Calculated properties

Q: What does r2SCAN+U ΔSCF, scaled to measurement give for B1 O3 P1 Sr3 [P63/mmc]?
A: The estimated position of the lowest-energy 4f–5d absorption of trivalent cerium is 2.63 eV.